Simulation summary

Compound  Space group  Theory  Result
AlB2-type YB$_2$  -  r2SCAN  unit cell volume (Z = 1) 36.45 Å³
LaIr$_2$B$_2$C  I4/mmm  PBE  unit-cell volume (Z = 2) 159.0 Å³
barium strontium sulfide (BaSrS$_4$)  P2/c  r²SCAN+rVV10  volume of the conventional unit cell 325.7 Å³; number of atoms in the cell 12
Ba$_2$MgN$_6$C$_6$O$_6$  R-3  MACE-MPA-0 (machine-learned potential)  unit-cell volume (hexagonal axes) 752.5 Å³; number of formula units Z 3
A-type Eu$_2$O$_3$  -  PBEsol  cell volume 70.16 Å³; number of formula units Z 1
B1 ZrC  -  r2SCAN  volume of the conventional unit cell 104.6 Å³; number of formula units Z 4; volume per atom 13.07 Å³
PbSiO$_3$  Pm-3m  SevenNet-l3i5+D3(BJ) (machine-learned potential)  unit cell volume 51.64 Å³; number of formula units Z 1; volume per atom 10.33 Å³
GeSi3C3Sn  R3m  PBEsol  unit cell volume (hexagonal axes) 331.9 Å³; number of formula units Z 3; volume per atom 13.83 Å³
barium selenide (Ba$_2$Se$_3$)  Cmc2$_1$  r²SCAN+D4  cell volume V 660.1 Å³; number of formula units Z 4
scandium osmium boride (Sc$_2$OsB$_2$)  Immm  r2SCAN  volume of the unit cell (Z = 2) 128.0 Å³
palladium silicide (PdSi$_2$)  Fm-3m  PBEsol  unit cell volume (Z = 4) 190.5 Å³
VRh intermetallic  Pmma  r2SCAN  volume of the conventional unit cell 160.7 Å³; number of atoms in the cell 12; volume per atom 13.39 Å³
Al$_4$InP$_4$Sb  I-4  r2SCAN  unit cell volume 461.2 Å³; number of formula units Z 2; volume per atom 23.06 Å³
cubic Rb$_2$TeBr$_6$  -  RPBE  volume of the conventional unit cell (Z = 4) 1575 Å³
MgHg$_4$SeTe$_4$  R3m  optB88-vdW  conventional cell volume (hexagonal axes) 1068 Å³; number of formula units Z 3
manganese cobalt aluminum germanide (Mn$_3$Co$_3$Al$_5$Ge)  Cmm2  r2SCAN  volume of the conventional unit cell (24 atoms) 300.3 Å³
magnesium cadmium selenide (MgCdSe$_2$)  P3m1  PBEsol  volume of the conventional unit cell (4 atoms) 108.9 Å³
lithium sulfide (LiS$_8$)  C2/m  LDA  unit cell volume (Z = 2) 337.7 Å³
Ba$_2$Bi$_2$O$_2$Te$_3$  C2/m  MACE-MPA-0 (machine-learned potential)  unit cell volume (Z = 2) 566.3 Å³; volume per atom 31.46 Å³
Ta$_2$WMo$_8$ intermetallic  C2/m  EAM (force field)  unit cell volume (22 atoms) 352.3 Å³
CsI  R-3  PBE  unit-cell volume (hexagonal axes) 4335 Å³; number of atoms in the cell 36; volume per atom 120.4 Å³
In$_2$Al$_2$AsSb$_3$  P3m1  PBEsol  cell volume 241.3 Å³; number of formula units Z 1; volume per atom 30.17 Å³
Nb4S5Se3  P3m1  GFN1-xTB (tight binding)  cell volume 197.8 Å³; number of formula units Z 1; volume per atom 16.48 Å³
1T-SiTe2  P-3m1  LDA  unit cell volume 77.61 Å³; number of atoms in the cell 3